DFT results

According to r²SCAN, for the best-conducting or the mean polarisation, Sc3TiN4 (Pm-3m) has a ħω_p of the lowest plasmon (most conductive polarisation or polarisation average) of 1.57 eV.

According to r²SCAN, for the best-conducting or the mean polarisation, Zr2Se (zirconium selenide) (Pnnm) (remark: above a zero of ε1 at 1.18 eV that is too damped to count) has a ħω_p of the lowest plasmon (most conductive polarisation or polarisation average) of 19.07 eV.

At the r²SCAN+rVV10, for the best-conducting or the mean polarisation level, intermetallic Hf2Ni3 (I4/mmm) (remark: above a zero of ε1 at 1.62 eV that is too damped to count) shows a ħω_p of the lowest plasmon (most conductive polarisation or polarisation average) of 12.56 eV.